{"formula": "CaMoO3", "sg": "Pnma, No. 62", "xc": "r2SCAN+U", "unit-cell volume (20 atoms) [Å³]": 239.8, "volume per atom [Å³]": 11.99}
{"formula": "TiCo3O6", "sg": "R3", "xc": "MACE-MPA-0 (machine-learned potential)", "unit-cell volume (hexagonal axes, Z = 3) [Å³]": 301.9}
{"formula": "Ga4NP2As", "sg": "Pmm2, No. 25", "xc": "OFR2", "unit cell volume (8 atoms) [Å³]": 144.6}
{"formula": "TlGa3Al2N6", "sg": "P3m1, No. 156", "xc": "SevenNet-0 (machine-learned potential)", "cell volume V [Å³]": 147.3, "number of formula units Z": 1}
{"formula": "Mg3PdZn2", "sg": "P4/mmm, No. 123", "xc": "r²SCAN", "unit cell volume [Å³]": 100.5, "number of formula units Z": 1}
{"formula": "AgCuZrTe3", "sg": "C2/m, No. 12", "xc": "r2SCAN+rVV10", "volume of the conventional unit cell (Z = 4) [Å³]": 639.4, "volume per atom [Å³]": 26.64}
{"formula": "CaAl2Ge2", "sg": "P-3m1, No. 164", "xc": "PET-OMAD-S (machine-learned potential)", "cell volume V (Z = 1) [Å³]": 105.8}
{"formula": "TaGeAs", "sg": "P4/nmm, No. 129", "xc": "PET-OMat-S (machine-learned potential)", "unit cell volume [Å³]": 103.7, "number of formula units Z": 2, "volume per atom [Å³]": 17.29}
{"formula": "LaSnHfAs3", "sg": "P2_1/m, No. 11", "xc": "PET-MAD-S 1.6 (machine-learned potential)", "volume of the conventional unit cell [Å³]": 291.4, "number of formula units Z": 2}
{"formula": "MgO", "sg": "Fm-3m", "xc": "PBE+D3", "volume of the unit cell (8 atoms) [Å³]": 75.21}
{"formula": "BaSr2ZnTe4", "sg": "P2/m, No. 10", "xc": "WC", "unit-cell volume (Z = 1) [Å³]": 274.4}
{"formula": "K2BaBi3MnFe5O15", "sg": "P-1", "xc": "r²SCAN", "cell volume (54 atoms) [Å³]": 815.9, "volume per atom [Å³]": 15.11}
{"formula": "MoO2", "sg": "Fm-3m, No. 225", "xc": "GGA-PBEsol", "unit-cell volume [Å³]": 118.2, "number of formula units Z": 4, "volume per atom [Å³]": 9.846}
{"formula": "WCo3Al2", "sg": "P4/mmm, No. 123", "xc": "PET-OMat-S (machine-learned potential)", "cell volume V (Z = 1) [Å³]": 72.52}
{"formula": "rock-salt MgSe", "xc": "r2SCAN+rVV10", "conventional cell volume [Å³]": 162.0, "number of atoms in the cell": 8}
{"formula": "Co3NiAl4", "sg": "R3", "xc": "GGA-PBE", "unit cell volume (hexagonal axes) [Å³]": 292.3, "number of formula units Z": 3}
{"formula": "ordered NbW0.5Mo0.5", "sg": "Cmm2, No. 35", "xc": "PET-MAD-S 1.6 (machine-learned potential)", "volume of the unit cell [Å³]": 135.7, "number of atoms in the cell": 8}
{"formula": "TiTaRu2", "sg": "Fm-3m, No. 225", "xc": "r²SCAN", "unit-cell volume [Å³]": 242.1, "number of atoms in the cell": 16}
{"formula": "V4MoMn5", "sg": "P4/mmm, No. 123", "xc": "PET-OMat-S (machine-learned potential)", "unit-cell volume (Z = 1) [Å³]": 121.5}
{"formula": "Rb3BiO4", "sg": "P-42_1c, No. 114", "xc": "GGA-PBE", "cell volume V (16 atoms) [Å³]": 386.6, "volume per atom [Å³]": 24.16}
{"formula": "W3Os", "sg": "Pm-3n, No. 223", "xc": "GGA-PBE", "cell volume V [Å³]": 126.4, "number of atoms in the cell": 8, "volume per atom [Å³]": 15.80}
{"formula": "Mn3Pd2F10", "sg": "P2_1/c, No. 14", "xc": "r2SCAN+U", "unit cell volume [Å³]": 405.0, "number of atoms in the cell": 30}
{"formula": "LaHgGa", "sg": "P-6m2, No. 187", "xc": "GGA-PBEsol", "unit cell volume [Å³]": 72.81, "number of atoms in the cell": 3}
{"formula": "ZrCoP", "sg": "F-43m, No. 216", "xc": "SevenNet-0 (machine-learned potential)", "unit cell volume (12 atoms) [Å³]": 188.1}
{"formula": "Fe2PtPdSi2", "sg": "P4mm, No. 99", "xc": "WC", "unit cell volume (6 atoms) [Å³]": 77.42, "volume per atom [Å³]": 12.90}
{"formula": "fluorite CdF2", "sg": "Fm-3m, No. 225", "xc": "r2SCAN+D3(BJ)", "unit cell volume [Å³]": 155.1, "number of atoms in the cell": 12}
{"formula": "InBr", "sg": "P-3m1, No. 164", "xc": "r2SCAN+rVV10", "cell volume [Å³]": 131.4, "number of formula units Z": 2}
{"formula": "CuCoB2O5", "sg": "P-1, No. 2", "xc": "r2SCAN+U", "unit cell volume (18 atoms) [Å³]": 175.5}
{"formula": "6H-SiC", "xc": "PBE+D3", "unit cell volume [Å³]": 124.5, "number of formula units Z": 6, "volume per atom [Å³]": 10.38}
{"formula": "Zr2TiRh", "sg": "P4/mmm, No. 123", "xc": "HSE", "unit cell volume [Å³]": 74.81, "number of atoms in the cell": 4, "volume per atom [Å³]": 18.70}
{"formula": "Na2PbGeSe4", "sg": "Cm", "xc": "SevenNet-l3i5 (machine-learned potential)", "conventional cell volume (16 atoms) [Å³]": 427.3}
{"formula": "Mn3Fe2", "sg": "R-3m", "xc": "r²SCAN", "conventional cell volume (hexagonal axes, Z = 3) [Å³]": 202.7}